## Mn(H2PO4)2·2H2O (space group P21/c)
r2SCAN+U+rVV10 results
electron effective mass m* along a direction tilted 10° from the reciprocal axis a*: 0.52 m0
electron mass transverse to that direction: 0.50 m0

## MnRuSi4 (space group P4/mmm), using the MnFeSi4 cell parameters
DFT-r2SCAN results
theoretical electronic band gap: 0.00 eV

## YAg3Ga (space group Pmmn)
DFT-r2SCAN results
hyperbolic spectral bandwidth Δ(ħω): 0.00 eV
interband ε2 averaged over 800–2500 nm: 38

## RuIr4(10-11) (space group R-3m), 9.3 Å thick film
DFT-PBEsol results
theoretical electronic band gap: 0.00 eV

## Zr2V3Fe (space group R-3m)
DFT-r2SCAN results
4d orbital population per Zr atom (occupied states): 3.2
occupied Zr 4d band center relative to the Fermi level: -1.53 eV
3d orbital population per V atom (occupied states): 3.9
occupied V 3d band center relative to the Fermi level: -1.42 eV
3d orbital population per Fe atom (occupied states): 6.8
occupied Fe 3d band center relative to the Fermi level: -2.28 eV

## Sm3RuO7 (space group Amm2)
DFT-HSE06 results
remark: 4f levels left out
theoretical electronic band gap: 2.53 eV

## FePdAu (space group I4mm)
DFT-r2SCAN results
dNN(Fe–Pd): 2.63 Å
dNN(Fe–Au): 2.74 Å

## Nb5Cr4Ru (space group P4/mmm)
DFT-r2SCAN results
reflectivity at 450 nm: 59 %
reflectivity at 550 nm: 60 %
reflectivity at 633 nm: 58 %
reflectivity at 650 nm: 58 %

## CsZrF5 (space group P4/mmm)
DFT-r2SCAN results
distance to the convex hull: 68 meV/atom
cohesive energy Ec: 5.32 eV/atom
density: 3.47 g/cm³

## alpha-Cs3Sb2Cl9 (space group P-3m1), mercury replacing antimony, 1 of 4 replaced
DFT-r2SCAN results
cell length a: 7.553 Å
c: 9.270 Å
⟨d⟩ from the doped site to its 6 NNs: 2.737 Å
change in cell volume per atom: -2.629 %

## Cs2VO(P2O7) (space group Pnma)
r2SCAN+U results
mean Bader charge on cesium atoms: 0.92 e
mean Bader charge on vanadium atoms: 2.16 e
mean Bader charge on phosphorus atoms: 3.86 e
mean Bader charge on oxygen atoms: -1.46 e

## Sc2MgPt (space group P4/mmm)
DFT-r2SCAN results
rigidity modulus: 39.5 GPa
E: 101 GPa
Poisson's ratio ν: 0.28
density: 6.36 g/cm³
bulk modulus: 71.2 GPa
universal anisotropic index: 1.0

## V2NbGa2 (space group P4/mbm), uniaxially strained by -2.4% along [110]
v2-sregTM results
D(E) averaged from about 0.2 eV below to about 0.2 eV above EF: 0.497 states/eV per atom

## La2ZnNiO6 (space group R-3)
r2SCAN+U results
modulus of the zinc nuclear quadrupole coupling e²Qq/h: 1.78 MHz
maximum zinc nuclear quadrupole resonance (NQR) frequency: 0.535 MHz
Vzz at the Ni nucleus: -0.43 ×10²¹ V/m²
asymmetry parameter η of the Ni EFG tensor: 0.00
modulus of the nickel nuclear quadrupole coupling e²Qq/h: 1.69 MHz
maximum nickel nuclear quadrupole resonance (NQR) frequency: 0.843 MHz

## NbSeF9 (space group R3)
r2SCAN+rVV10 results
distance to the convex hull: 0.0 meV/atom
cohesive energy Ec: 4.27 eV/atom
density: 3.52 g/cm³
experiment: density = 3.15 g/cm³ (single crystal, X-ray density, X-ray diffraction)

## Pr3UO6Cl3 (space group P63/m)
DFT-r2SCAN results
ΔE(VB1–VB2): 0.28 eV

## YSc2Mg (space group P4mm)
DFT-r2SCAN results
partial DOS of Y 4d states at EF per eV and Y atom: 0.95
partial DOS of Sc 3d states at EF per eV and Sc atom: 0.88

## Y3AlN2 (space group P63/mmc)
DFT-r2SCAN results
net spin moment: 0.00 Bohr magnetons per atom

## C13H10FNO (space group P21)
DFT-HSE06 results
theoretical electronic band gap: 3.60 eV

## Nb4Mo3Ir (space group Pmmm)
DFT-r2SCAN results
Bader volume averaged over Nb sites: 14.3 Å³
Bader volume averaged over Mo sites: 17.9 Å³
Bader volume averaged over Ir sites: 21.4 Å³

## Fe4InSb12 (space group Im-3)
DFT-r2SCAN results
Vzz at the Fe nucleus: 5.95 ×10²¹ V/m²
asymmetry parameter η of the Fe EFG tensor: 0.00
Vzz at the In nucleus: 0.00 ×10²¹ V/m²
Vzz at the Sb nucleus: -18.8 ×10²¹ V/m²
asymmetry parameter η of the Sb EFG tensor: 0.62
modulus of the antimony nuclear quadrupole coupling e²Qq/h: 247 MHz

## Y4SbP2Se (space group P2/m), using the Y4AsP2Se cell parameters
DFT-r2SCAN results
lowest Γ-point phonon frequency excluding acoustic modes (imaginary reported as negative): 95.46 cm-1

## Hg2TeS (space group I-42d)
r2SCAN+rVV10 results
stiffness coefficient c11: 60.6 GPa
stiffness coefficient c12: 45.5 GPa
stiffness coefficient c13: 46.6 GPa
stiffness coefficient c33: 60.6 GPa
stiffness coefficient c44: 20.8 GPa
stiffness coefficient c66: 16.7 GPa

## RhSn4 (space group P3121)
DFT-r2SCAN results
mean atomic volume: 23.3 Å^3/atom

## BaCuSn2 (space group Cmcm)
PBEsol + spin-orbit coupling results
superconducting energy gap: 0.073 meV
London penetration depth λL: 62 nm
superconducting coherence length: 1200 nm
phonon-enhanced Sommerfeld coefficient: 5.7 mJ/(K² mol of formula units)
N(EF) for both spins: 0.41 per eV per atom
Drude plasma frequency: 3.8 eV

## Fm-3m SrSe(100) on P42/m PdS(001)
r2SCAN+rVV10 with HSE06 band edges results
ΔEv (film relative to the substrate): -0.07 eV
ΔEc (film relative to the substrate): 1.99 eV

## beta-Ga2O3 (space group C2/m), C on O's site next to C on O's site
DFT-HSE06 results
metastable (3+/2+) charge transition level above the VBM: 1.12 eV
metastable (3+/2+) charge transition level below the CBM: 3.07 eV
metastable (+/0) charge transition level above the VBM: 2.98 eV
metastable (+/0) charge transition level below the CBM: 1.20 eV
metastable (0/−) charge transition level above the VBM: 2.86 eV
metastable (0/−) charge transition level below the CBM: 1.32 eV

## BaFeF4 (space group Cmc21)
PBEsol+U results
stiffness coefficient c11: 143 GPa
stiffness coefficient c12: 39.3 GPa
stiffness coefficient c13: 54.9 GPa
stiffness coefficient c22: 74.7 GPa
stiffness coefficient c23: 37.8 GPa
stiffness coefficient c33: 65.7 GPa

## Ta2VO6 (space group C2/m), neutral vanadium-site vacancy, 36-site supercell
TPSSh results
remark: doubtful
theoretical largest energy gap near the Fermi level: 1.788 eV

## Si0.84Sr0.16O0.349N0.994 glass
r2SCAN+rVV10 results
remark: a learned potential made the glass
glass-limit thermal conductivity at 300 K from Cahill's formula: 1.3 W/(m K)
high-temperature minimum thermal conductivity (Cahill model): 1.7 W/(m K)
longitudinal wave velocity: 7.59 km/s
S-wave velocity: 4.36 km/s

## SiO2 (space group Cc)
DFT-r2SCAN results
static dielectric constant: 3.8
experiment: SiO2 (amorphous, fused quartz): static permittivity = 3.78 (at 1 kHz)

## Y4Mg3Rh2 (space group P2/m)
DFT-r2SCAN results
B0: 51 GPa